Simulation summary

CsK2LiGe3Si (No. 62) was studied in r²SCAN, where its unit-cell volume equals 997.8 Å³, its number of atoms in the cell equals 32 and its volume per atom equals 31.18 Å³.
Mn2Pd3Ni3 (No. 115) was studied in PBE, where its volume of the unit cell (Z = 1) equals 106.5 Å³ and its volume per atom equals 13.31 Å³.
Within PBEsol, sodium lanthanum titanate (No. 12) is found to have a unit cell volume (Z = 2) of 315.0 Å³ and a volume per atom of 15.75 Å³.
Cs2TlPdF6 (No. 225) was studied in r²SCAN, where its volume of the unit cell equals 787.6 Å³ and its number of formula units Z equals 4.
HoCoIn (No. 62) was studied in PBE, where its unit cell volume (12 atoms) equals 238.4 Å³.
Within PET-MAD-S 1.6 (machine-learned potential), YSc3Ag6 (No. 38) is found to have a cell volume (20 atoms) of 401.0 Å³ and a volume per atom of 20.05 Å³.
Within r²SCAN, Pt5ZnGe (No. 123) is found to have a cell volume V (Z = 1) of 109.3 Å³.
Ta2Nb2As5P3 (No. 1) was studied in SevenNet-0 (machine-learned potential), where its unit-cell volume equals 212.8 Å³, its number of formula units Z equals 1 and its volume per atom equals 17.73 Å³.
Within PET-OMat-S (machine-learned potential), TiNi2Al (Fm-3m) is found to have a volume of the unit cell (16 atoms) of 204.0 Å³.
NaMgTeI (No. 156) was studied in PBEsol, where its unit cell volume equals 132.6 Å³ and its number of formula units Z equals 1.
La2InSi (No. 225) was studied in r²SCAN, where its volume of the unit cell (Z = 4) equals 453.3 Å³ and its volume per atom equals 28.33 Å³.
B1 zinc monoxide was studied in AM05, where its unit cell volume equals 76.35 Å³ and its number of atoms in the cell equals 8.
Within optB88-vdW, In2Ga2AlP5 (No. 119) is found to have a cell volume V of 468.6 Å³ and a number of atoms in the cell of 20.
Li2Pt (No. 191) was studied in r²SCAN, where its volume of the unit cell (3 atoms) equals 39.96 Å³ and its volume per atom equals 13.32 Å³.
ZnFe3S4 (No. 215) was studied in MACE-MPA-0 (machine-learned potential) (remark: not the ground state), where its unit cell volume equals 145.0 Å³, its number of formula units Z equals 1 and its volume per atom equals 18.12 Å³.
Sc3RhC4 (No. 71) was studied in PBEsol, where its unit cell volume (16 atoms) equals 181.4 Å³ and its volume per atom equals 11.34 Å³.